Computed values

We ran DFT-PBE on TiV in P4/nmm and found that its unit cell volume is 308.6 Å³, its number of formula units Z is 10 and its volume per atom is 15.43 Å³.
We ran r2SCAN+U+rVV10 on Fr2LiCrCl6 in P-3m1 and found that its unit cell volume is 271.4 Å³, its number of atoms in the cell is 10 and its volume per atom is 27.14 Å³.
When VAuAl in P63/mmc is calculated with SevenNet-l3i5 (machine-learned potential) (remark: not the ground state), the unit cell volume is 92.05 Å³, the number of formula units Z is 2 and the volume per atom is 15.34 Å³.
When Pd2AsTe in P-6m2 is calculated with HISS, the unit cell volume is 76.97 Å³ and the number of formula units Z is 1.
We ran DFT-r2SCAN on La2Al3 in Fdd2 and found that its unit cell volume is 1035 Å³ and its number of formula units Z is 8.
When Sn3CSi in R3m is calculated with DFT-r2SCAN, the unit cell volume (hexagonal axes, Z = 6) is 708.8 Å³.
When Ra2CuScO4 in P4/mmm is calculated with DFT-HSE06, the unit cell volume is 140.6 Å³ and the number of atoms in the cell is 8.
We ran r2SCAN+rVV10 on K3Rh(OH)6 in R-3c and found that its unit cell volume (hexagonal axes, Z = 6) is 1057 Å³.
We ran DFT-r2SCAN on Hf3Co2IrSn3 in P-62m and found that its unit cell volume is 162.6 Å³ and its number of formula units Z is 1.
When LiCuGa2Se2S2 in C2 is calculated with DFT-PBEsol, the unit cell volume is 326.0 Å³ and the number of atoms in the cell is 16.
We ran DFT-PBEsol on selenium in C2/m and found that its unit cell volume (6 atoms) is 131.0 Å³.
We ran DFT-r2SCAN on NaPSe2 in R-3m and found that its unit cell volume (hexagonal axes) is 258.2 Å³ and its number of formula units Z is 3.
We ran PET-OMAD-S (machine-learned potential) on Ba4Mg4Al3Ga in I4mm and found that its unit cell volume is 738.5 Å³ and its number of formula units Z is 2.
When Na2H4InO4Br in P4/nmm is calculated with DFT-HSE06, the unit cell volume (Z = 2) is 333.6 Å³.
We ran CHGNet 0.3.0 (machine-learned potential) on hafnium silicate in Cmmm and found that its unit cell volume (12 atoms) is 123.4 Å³.
When BaAg2SiO4 in I222 is calculated with r2SCANh, the unit cell volume (16 atoms) is 234.1 Å³.
We ran r2SCAN+rVV10 on Pb3Ga8 in Immm and found that its unit cell volume is 485.5 Å³ and its number of formula units Z is 2.
We ran PET-OMat-S (machine-learned potential) on Ta2NbC3 in Immm and found that its unit cell volume (12 atoms) is 135.6 Å³ and its volume per atom is 11.30 Å³.
When Cd12S9TeSe2 in P31m is calculated with Stillinger-Weber (force field), the unit cell volume is 623.7 Å³ and the number of formula units Z is 1.
When Fe2Ni3 in C2/m is calculated with DFT-r2SCAN, the unit cell volume (10 atoms) is 110.4 Å³.
When LaMnRhO4 in P-1 is calculated with r2SCAN+U, the unit cell volume is 836.5 Å³ and the number of formula units Z is 10.
When CsLu2CuTeSe3 in P3m1 is calculated with r2SCAN+rVV10, the unit cell volume is 222.9 Å³ and the number of atoms in the cell is 8.
When YPd6Sn in Fm-3m is calculated with DFT-PBEsol, the unit cell volume (Z = 4) is 516.5 Å³.
We ran r2SCAN+U on cuprous chromite in Pnma and found that its unit cell volume (Z = 4) is 165.1 Å³.